PET-OMat-S (machine-learned potential) predicts that cubic perovskite barium zirconate has a volume of the conventional unit cell of 75.94 Å³ and a number of atoms in the cell of 5. PET-OMat-S (machine-learned potential) gives In2 La1 Pd1 Pt1 [P4/nmm] a volume of the conventional unit cell of 231.2 Å³, a number of formula units Z of 2 and a volume per atom of 23.12 Å³. DFT (r2SCAN) gives B1 Dy1 Ni4 [P6/mmm] a volume of the conventional unit cell of 144.8 Å³ and a number of atoms in the cell of 12. DFT (r2SCAN) predicts that K1 O8 S2 V1 [C2/m] has a volume of the conventional unit cell (24 atoms) of 331.2 Å³. HSEsol gives Ag4 In4 Sb1 Te16 Zn7 [I-4] a volume of the conventional unit cell (64 atoms) of 1999 Å³. hybrid DFT (HSE06) gives cesium hexafluorozirconate (Cs2ZrF6) [P-3m1] a volume of the conventional unit cell of 184.8 Å³ and a number of atoms in the cell of 9. DFT-PBEsol gives Ag1 Au2 In2 Sn1 [P-4m2] a volume of the conventional unit cell of 135.9 Å³ and a number of formula units Z of 1. DFT-PBEsol predicts that Fe1 Sb1 V1 [F-43m] has a volume of the conventional unit cell of 187.4 Å³ and a number of formula units Z of 4. DFT-PBEsol predicts that MgScPt [Pnma] has a volume of the conventional unit cell (12 atoms) of 223.3 Å³. r2SCAN+rVV10 gives Ca3 Eu1 I8 [R-3m] a volume of the conventional unit cell (hexagonal axes) of 1487 Å³, a number of atoms in the cell of 36 and a volume per atom of 41.30 Å³. DFT-PBEsol predicts that SrCo3B [Imma] has a volume of the conventional unit cell of 286.3 Å³ and a number of atoms in the cell of 20. SCAN+rVV10 predicts that Ca2 Cs1 Rb1 Sb2 [P4mm] has a volume of the conventional unit cell (6 atoms) of 250.9 Å³. r2SCAN+rVV10 predicts that rubidium metaphosphate (RbPO3) [P21/c] has a volume of the conventional unit cell of 321.2 Å³ and a number of formula units Z of 4. SevenNet-0 (machine-learned potential) predicts that As2 La1 U1 [P4/mmm] has a volume of the conventional unit cell (4 atoms) of 107.6 Å³. BEEF-vdW gives Nb1 Re2 S4 Se2 [P3m1] a volume of the conventional unit cell (Z = 1) of 193.3 Å³. DFT (r2SCAN) predicts that Ag1 Ca2 N1 Ni1 [P4/mmm] has a volume of the conventional unit cell (5 atoms) of 90.70 Å³. SevenNet-l3i5+D3(BJ) (machine-learned potential) predicts that BaSr3O8 [Immm] has a volume of the conventional unit cell (24 atoms) of 354.4 Å³. hybrid DFT (HSE06) gives Ti3CrN4 [Pm-3m] a volume of the conventional unit cell (8 atoms) of 73.62 Å³. r2SCAN+U predicts that F6 Mg1 Mn1 Sn1 [P312] has a volume of the conventional unit cell (9 atoms) of 128.5 Å³. DFT-PBEsol gives Be1 Sn3 Zr5 [P63/mcm] a volume of the conventional unit cell of 363.2 Å³, a number of atoms in the cell of 18 and a volume per atom of 20.18 Å³. vdW-DF3-opt1 gives Cs4CuAg3O4 [Fmm2] a volume of the conventional unit cell of 1215 Å³, a number of formula units Z of 4 and a volume per atom of 25.32 Å³. DFT (r2SCAN) gives Ca1 Mg1 Tl2 [Fm-3m] a volume of the conventional unit cell (16 atoms) of 413.9 Å³. DFT (r2SCAN) predicts that MgV8O9 [C2/m] has a volume of the conventional unit cell (36 atoms) of 350.6 Å³. hybrid DFT (HSE06) gives Ga1 Ru1 Zn2 [P63/mmc] a volume of the conventional unit cell (8 atoms) of 122.8 Å³. LAK gives WC-type ZrSe [P-6m2] a volume of the conventional unit cell (2 atoms) of 41.71 Å³ and a volume per atom of 20.85 Å³. PBE+D3(BJ) gives Bi1 S4 Ta1 [P-6m2] a volume of the conventional unit cell of 127.7 Å³ and a number of atoms in the cell of 6. r2SCANh gives Os1 Sn2 [Cmce] a volume of the conventional unit cell (48 atoms) of 987.4 Å³. r2SCAN+rVV10 gives C4 K4 Pd1 Rh1 [P-3m1] a volume of the conventional unit cell of 236.6 Å³, a number of formula units Z of 1 and a volume per atom of 23.66 Å³. DFT-PBE predicts that zinc hexafluorosilicate (ZnSiF6) [R-3] has a volume of the conventional unit cell (hexagonal axes, Z = 3) of 289.4 Å³. DFT-PBE predicts that Ag3 O10 Sr1 Ta3 [Fmm2] has a volume of the conventional unit cell (68 atoms) of 964.2 Å³. DFT (r2SCAN) gives Cd3 Te4 Zn1 [P3m1] a volume of the conventional unit cell of 268.6 Å³, a number of formula units Z of 1 and a volume per atom of 33.58 Å³. r2SCAN+rVV10 predicts that beryllium diphosphide (BeP2) [I41/amd] has a volume of the conventional unit cell (Z = 4) of 186.8 Å³.